DFT results

With HSE06, we obtain for Cr on Ga's site in GaAlO3 [R32] (remark: further charges may be stable) a zero phonon line (electron capture at charge +1) of 4.66 eV, a relaxation energy (electron capture at charge +1) of 1.22 eV, a mean phonon energy (electron capture at charge +1) of 89 meV, a lower bound on the Huang Rhys factor (electron capture at charge +1) of 13.7, a classical barrier to nonradiative capture (electron capture at charge +1) of 2.43 eV and an emission peak if radiative (electron capture at charge +1) of 3.44 eV.

Calculations on rock-salt NbN(100) on top of tetragonal HgCdTe2(001) [zincblende (100)] with r2SCAN+rVV10 (remark: this method failed a lab check: work of separation) yield a work of separation of 0.742 J/m².

Calculations on p-type conduction in hexagonal mercury(II) oxide with PBEsol on HSE06 bands + SOC yield a conductivity mass at 300 K (a) of 2.0 m_e and a conductivity mass at 300 K (c) of 1.4 m_e.

Calculations on Nb5V3Au4 [P1, #1] with HSE06 yield a calculated band gap of 0.00 eV.

With PBEsol, we obtain for SrY2Se4 [Fd-3m] a Poisson's ratio (Hill average) of 0.438.

Calculations on GdBi23Se30S6 [Cm, #8] with r2SCAN+rVV10 yield a density of 7.00 g/cm³, an energy above competing phases of 94 meV/atom and a cohesive energy of 3.13 eV/atom.

Calculations on Y on Nb's site in fergusonite YNbO4 [C2/c] with r2SCAN with HSE06 band edges (remark: further charges may be stable) yield a unpaired electrons (charge 0) of 0.00, a unpaired electrons (charge -1) of 1 and a unpaired electrons (charge -2) of 0.00.

Calculations on MnNi2PdPt [P21/m, #11] with r2SCAN yield a net magnetic moment of 1.22 μB per atom.

With r2SCAN+rVV10 with HSE06 band edges, we obtain for a vacant magnesium site in ordered Mg0.5Zn0.5Se [P3m1, #156] a unpaired electrons (charge -1) of 1 and a unpaired electrons (charge -2) of 0.00.

With r2SCAN, we obtain for Cs2RbKV2O7 [C2/m, #12] a formation energy of -2.47 eV per atom.

With r2SCAN, we obtain for LiNiPa2S5 [Cmc21, #36] a nearest neighbours (Ni–S) of 2.14 Å, a nearest neighbours (Li–S) of 2.52 Å and a nearest neighbours (Pa–S) of 2.71 Å.

Calculations on MnAu2 [I4/mmm, #139] with r2SCAN yield a density of 14.82 g/cm³, an energy above competing phases of -13 meV/atom, a cohesive energy of 3.64 eV/atom and a states at Fermi level of 0.32 per eV per atom. Experimentally, it has a density of 15.33 g/cm³ (body-centred tetragonal, powder, Debye-Scherrer X-ray diffraction).

With r2SCAN, we obtain for La2Ni2Ag3 [C2/m, #12] an elastic constant (C44) of 35.8 GPa, an elastic constant (C55) of 29.0 GPa, an elastic constant (C66) of 30.0 GPa, an elastic constant (C15) of -3.1 GPa, an elastic constant (C25) of 1.3 GPa and an elastic constant (C35) of -3.8 GPa.

Calculations on V(110) deposited on lithium niobate-structured LiTaO3(11−20) with r2SCAN+rVV10 with HSE06 band edges yield an electron barrier of 1.02 eV.

With r2SCAN, we obtain for SmPO4 [P21/c] a highest polar longitudinal frequency of 1182 cm-1.

Calculations on CuMnOSe [P63mc, #186] with r2SCAN+rVV10 yield a density of 6.02 g/cm³, an energy above competing phases of 202 meV/atom, a cohesive energy of 4.21 eV/atom and a states at Fermi level of 0.20 per eV per atom.

With r2SCAN + SOC, we obtain for p-type conduction in CdGa4As4S [R3m, #160] (remark: The undoped crystal's own electrons and holes change the coefficient by 10 μV/K or more up to 10¹⁸ per cm³ at 900 K, and the second set's often at heavier doping and lower temperature too. Those values hang on the gap, and on giving electrons and holes the same relaxation time. r2SCAN usually makes a gap too narrow. HSE06 gives these bands a gap of 1.17 eV) a Seebeck coefficient at 600 K (doping 1e+18 per cm³) of 484 μV/K, a Seebeck coefficient at 600 K (doping 1e+19 per cm³) of 293 μV/K and a Seebeck coefficient at 600 K (doping 1e+20 per cm³) of 146 μV/K.

With r2SCAN+rVV10, we obtain for AuAlTe2 [I-42m, #121] a nearest neighbours (Au–Te) of 2.56 Å and a nearest neighbours (Al–Te) of 2.70 Å.

Calculations on C9H8N2O7 [Fdd2] with r2SCAN+rVV10 yield a mean Bader charge (C) of 0.92 e, a mean Bader charge (H) of 0.10 e, a mean Bader charge (O) of -1.08 e and a mean Bader charge (N) of -0.73 e.

With LDA, we obtain for Ag2ZnSiS4 [I-42m, #121] a mean electron effective mass of 0.18 electron masses.

Calculations on C6H12N2NiO6 [P21, #4] with r2SCAN+U+rVV10 shifted to the HSE06 gap yield an onset of direct absorption at 1 per μm of 5.01 eV, a calculated onset above band gap of 0.75 eV, an onset of direct absorption at 10 per μm of 6.67 eV, a direct absorption at 589 nm of 0.00 per μm and an efficiency of an ideal solar cell 0.5 μm thick by direct absorption of 0.0 %.

With r2SCAN, we obtain for N_(Ge,Si) at the C49-TiSi2(010)/Si0.5Ge0.5(001) interface (1.62·10¹⁴ at./cm²) (remark: another sort of site lies lower; an idealized interface; this method failed its lab check) an energy relative to the main interface site (in place of Ge, in the interior of Si0.5Ge0.5) of 2.50 eV, an energy relative to the main interface site (as an interstitial, in the interior of Si0.5Ge0.5) of 1.76 eV, an energy relative to the main interface site (in place of Ge, in the sixth atomic layer of Si0.5Ge0.5) of 2.49 eV, an energy relative to the main interface site (in place of Si, in the third atomic layer of Si0.5Ge0.5) of 1.17 eV, an energy relative to the main interface site (in place of Si, in the first atomic layer of Si0.5Ge0.5) of 0.60 eV and an energy relative to the main interface site (in place of Ge, in the first atomic layer of Si0.5Ge0.5) of 0.48 eV.

Calculations on LaAu2(SO4)4 [C2/m, #12] (at T = 600 K) with r2SCAN yield a lattice thermal conductivity of 1.2 W/(m K), an isotopically pure lattice thermal conductivity of 1.2 W/(m K), a lattice thermal conductivity in 100 nm grains of 1.1 W/(m K), a lattice thermal diffusivity of 0.50 mm²/s, an isochoric heat capacity of 2.39 MJ/(m³ K) and a heat capacity weighted anharmonic linewidth percent of frequency of 5.8.

Calculations on BaSb2O6 (barium antimonate) [Pbam, #55] with r2SCAN yield a formation energy of -1.99 eV per atom.

With PBEsol, we obtain for B2Al4P3As3 [P3m1, #156] a lowest optical phonon at the zone centre (negative if imaginary) of 43.95 cm⁻¹.

Calculations on ScZrAs2 [R-3m, #166] with r2SCAN yield a density of 5.84 g/cm³, an energy above competing phases of 14 meV/atom, a cohesive energy of 5.32 eV/atom and a states at Fermi level of 0.43 per eV per atom.

Calculations on BaPd3Zn9 [C2/m] with r2SCAN yield a mean Bader basin volume (Ba) of 23.9 Å³, a mean Bader basin volume (Pd) of 18.8 Å³ and a mean Bader basin volume (Zn) of 15.3 Å³.

With the Bethe-Salpeter equation for an X-ray absorption spectrum (on r2SCAN's bands), we obtain for LaCuOS [P4/nmm] a cross-section at the first peak of the S K edge by the Bethe-Salpeter equation of 0.24 Mb.

With HSE06, we obtain for NaBO2 [Cmc21] a calculated band gap of 5.91 eV.

With r2SCAN+rVV10, we obtain for SrFeC [P4/nmm, #129] a largest spin moment within a sphere of 1.49 μB.

With HSE06, we obtain for Sr5Fe5O14 [Pmmm] a calculated band gap of 0.00 eV.

With r2SCAN, we obtain for Cu7AuAl16 [Fm-3m, #225] a net magnetic moment of 0.00 μB per atom.